Crystal & Space group & Method & Wavelength of the dip in reflectivity [nm] & Reflectivity at the dip [%] \\
\hline
SrCu₆P₂ & P4/mmm, #123 & r²SCAN & 420 & 36 \\
Y₃RuAg₂ & P4/mmm, #123 & r²SCAN & 390 & 34 \\
SrNiRhAl5 & Imm2 & r²SCAN & 400 & 43 \\
Ti₄CoRh₃ & P4/mmm, #123 & r²SCAN & 550 & 45 \\
Sr₅Pt₂Au & I4/mcm, #140 & r²SCAN & 560 & 51 \\
Sc₂InSe & R3m, #160 & r²SCAN & 390 & 33 \\
Ti₄Pd₅Zn & P4/mmm, #123 & r²SCAN & 420 & 45 \\
YZrGe & P4/nmm, #129 & r²SCAN & 720 & 41 \\
Ba₃Zn₂In₂Sn₄ & P3̄m1, #164 & r²SCAN & 430 & 47 \\
Co3Be2Ge & P-3m1 & r²SCAN & 490 & 46 \\
VCoNiAl & F4̄3m, #216 & r²SCAN & 440 & 48 \\
TiSeS & P2/m & r²SCAN+rVV10 & 440 & 26 \\
Sr₂MgIn₂ & C2/m, #12 & r²SCAN & 460 & 47 \\
SrRhAsF & P4/nmm & r²SCAN & 740 & 20 \\
ScRhIrGa & Pmmm & r²SCAN & 630 & 48 \\
SrPtAl & P4/nmm, #129 & r²SCAN & 390 & 30 \\